When HfTiO4 (I-4m2) is calculated with LDA, the unit cell volume is 147.6 Å³ and the number of atoms in the cell is 12. We ran PBEsol on B₃N₂Sb (P3m1) and found that its volume of the unit cell is 59.38 Å³ and its number of atoms in the cell is 6. When Ca₂SrS₃ (P3̄m1) is calculated with r2SCAN, the cell volume V is 147.3 Å³ and the number of atoms in the cell is 6. We ran rev-vdW-DF2 on InS (P6₃/mmc) and found that its volume of the unit cell is 211.8 Å³ and its number of atoms in the cell is 8. We ran PBEsol on In4GaP2Sb3 (C2) (remark: doubtful: it relaxed to a cell whose proportions differ from the given one's by over 8%) and found that its cell volume (20 atoms) is 590.4 Å³ and its volume per atom is 29.52 Å³. When ScGe2SbS5 (Cm) is calculated with HSE12+SOC, the unit cell volume is 428.5 Å³ and the number of atoms in the cell is 18. We ran r²SCAN+U on Ga₂CuCaBa₂F₁₄ (C2/c) and found that its volume of the conventional unit cell (80 atoms) is 1074 Å³. We ran HSE06 on Ag₂Y₂Te (Amm2) and found that its unit cell volume (Z = 2) is 266.6 Å³. We ran r2SCAN on OsAc₂NaSe₆ (Fm3̄m) and found that its volume of the unit cell is 1022 Å³ and its number of formula units Z is 4. When Au₆Cs₅ (Cmmm) is calculated with r2SCAN, the unit cell volume (Z = 2) is 839.3 Å³. We ran r²SCAN+rVV10 on TiSnWO7 (P21/c) and found that its unit cell volume (Z = 4) is 454.0 Å³. We ran r2SCAN on Ti₉Ni₇O₂₄ (R3) and found that its conventional cell volume (hexagonal axes, 120 atoms) is 1207 Å³. When MoWSe₄ (C2/m) is calculated with r²SCAN+D3(BJ), the volume of the conventional unit cell is 492.2 Å³ and the number of formula units Z is 4. We ran PBE on Bi₂HoO₄Br (P4/mmm) and found that its unit-cell volume (Z = 1) is 142.6 Å³. When TmMg4Ir5 (P4/m) is calculated with r2SCAN, the cell volume (Z = 1) is 155.5 Å³. We ran HSE06+D3(BJ) on HfNb2Te6 (P-31m) and found that its volume of the unit cell (9 atoms) is 223.4 Å³. When tetragonal MoBaO₄ is calculated with PET-MAD-S 1.6 (machine-learned potential), the unit cell volume (Z = 4) is 402.2 Å³. When Cr₃Cs₂S₄ (Cm) is calculated with r2SCAN, the unit cell volume is 493.0 Å³, the number of atoms in the cell is 18 and the volume per atom is 27.39 Å³. When GaAuHf (P6₃mc) is calculated with r2SCAN, the volume of the unit cell is 109.4 Å³, the number of atoms in the cell is 6 and the volume per atom is 18.23 Å³. We ran r2SCAN on ZnNi₂V (Cmmm) and found that its volume of the unit cell (8 atoms) is 92.63 Å³. When AuAg₂Na₃C₆ (C2/m) is calculated with optB86b-vdW, the cell volume V is 434.4 Å³, the number of formula units Z is 2 and the volume per atom is 18.10 Å³. We ran AM05 on BiLuLi₂Te₄ (P2/m) and found that its volume of the unit cell is 224.3 Å³, its number of atoms in the cell is 8 and its volume per atom is 28.03 Å³. When InScGa₂O₆ (P1) is calculated with r2SCAN, the cell volume is 239.9 Å³ and the number of atoms in the cell is 20. When ZnCuNb₂ (P4/mmm) is calculated with r2SCAN, the unit cell volume is 61.40 Å³ and the number of formula units Z is 1.